Simulation summary

formula & symmetry & theory & result \\
\hline
Mg2FeNbO6 & R3, #146 & r2SCAN+U & volume of the conventional unit cell (hexagonal axes, 30 atoms) 318.0 Å³ \\
CuAgZnGeS4 & I-4 & vdW-DF2 & volume of the conventional unit cell 359.5 Å³; number of formula units Z 2 \\
V7Ni2Sb8 & Cm & r2SCAN meta-GGA & volume of the conventional unit cell 676.3 Å³; number of atoms in the cell 34; volume per atom 19.89 Å³ \\
Tb4N3 & I4/mmm, #139 & r2SCAN meta-GGA & volume of the conventional unit cell (Z = 2) 240.8 Å³; volume per atom 17.20 Å³ \\
GeSiS2O2 & C2, #5 & r2SCAN meta-GGA & volume of the conventional unit cell 230.8 Å³; number of atoms in the cell 12 \\
Mg3ZnO4 & Pm-3m & revPBE & volume of the conventional unit cell (8 atoms) 79.89 Å³ \\
γ-TiAl & P4/mmm, #123 & SevenNet-0 (machine-learned potential) & volume of the conventional unit cell 32.44 Å³; number of formula units Z 1 \\
Li4CdN2 & R-3m, #166 & SevenNet-0 (machine-learned potential) & volume of the conventional unit cell (hexagonal axes) 241.8 Å³; number of atoms in the cell 21 \\
Hg2STe & P-4m2, #115 & CHGNet 0.3.0 (machine-learned potential) & volume of the conventional unit cell 126.6 Å³; number of atoms in the cell 4; volume per atom 31.64 Å³ \\
NiCoTe3 & P2/m & r2SCAN+rVV10 & volume of the conventional unit cell 1750 Å³; number of atoms in the cell 80 \\
SiGe & Cc, #9 & DFT-LDA & volume of the conventional unit cell (24 atoms) 494.0 Å³; volume per atom 20.58 Å³ \\
Co2WSi2 & Fmmm & BEEF-vdW & volume of the conventional unit cell 248.9 Å³; number of atoms in the cell 20 \\
2H-LiNbS2 & - & MACE-MPA-0 (machine-learned potential) & volume of the conventional unit cell (8 atoms) 127.7 Å³; volume per atom 15.96 Å³ \\
BiScO3 & R3c, #161 & PET-OMat-S (machine-learned potential) & volume of the conventional unit cell (hexagonal axes) 421.7 Å³; number of atoms in the cell 30 \\
Ba2ZrSnO6 & P4/mmm, #123 & DFT (PBEsol) & volume of the conventional unit cell (10 atoms) 143.1 Å³ \\
NiGeP3 & Cc & r2SCAN meta-GGA & volume of the conventional unit cell (Z = 4) 319.7 Å³ \\
Ru2PdNi3GeSi2 & Ama2, #40 & DFT (PBEsol) & volume of the conventional unit cell 440.3 Å³; number of formula units Z 4 \\
Li2WO4·H2O & Cc, #9 & r2SCAN meta-GGA & volume of the conventional unit cell (Z = 4) 492.4 Å³; volume per atom 12.31 Å³ \\
LiCuInAlTe2S2 & P1, #1 & r2SCAN meta-GGA & volume of the conventional unit cell 198.2 Å³; number of atoms in the cell 8; volume per atom 24.78 Å³ \\
MgSiN2 & R3m, #160 & r2SCAN meta-GGA & volume of the conventional unit cell (hexagonal axes, Z = 3) 129.5 Å³ \\
CaFe2SiP & I4mm, #107 & rev-vdW-DF2 & volume of the conventional unit cell 145.3 Å³; number of formula units Z 2 \\
Cu2Pt4SiB2S10 & P222_1, #17 & r2SCAN meta-GGA & volume of the conventional unit cell 648.3 Å³; number of atoms in the cell 38 \\
Ti5Mo2C3N4 & Imm2, #44 & DFT (PBEsol) & volume of the conventional unit cell (Z = 2) 270.5 Å³ \\
kusachiite (Bi2CuO4) & - & r2SCAN+U & volume of the conventional unit cell (28 atoms) 423.1 Å³ \\
KBiF4 & Pmmn, #59 & r2SCAN meta-GGA & volume of the conventional unit cell (Z = 2) 203.2 Å³ \\
Tl2AtBr & R-3m, #166 & r2SCAN+rVV10 & volume of the conventional unit cell (hexagonal axes) 476.0 Å³; number of atoms in the cell 12 \\
RbK3Bi8 & P-4m2, #115 & PET-MAD-S 1.6 (machine-learned potential) & volume of the conventional unit cell 435.0 Å³; number of formula units Z 1; volume per atom 36.25 Å³ \\
A15 Mo3Al & - & r2SCAN+D3 & volume of the conventional unit cell 119.4 Å³; number of formula units Z 2 \\
GaAlB2As4 & P1, #1 & DFT (PBEsol) & volume of the conventional unit cell 289.2 Å³; number of formula units Z 2 \\
In4AlGa3P4As4 & P1, #1 & DFT (PBEsol) & volume of the conventional unit cell (16 atoms) 383.4 Å³; volume per atom 23.96 Å³ \\
Fe2O(PO4) & I41md & HSE06 hybrid DFT & volume of the conventional unit cell 358.4 Å³; number of atoms in the cell 32 \\
InBO3 & P6322 & r2SCAN meta-GGA & volume of the conventional unit cell 106.4 Å³; number of formula units Z 2 \\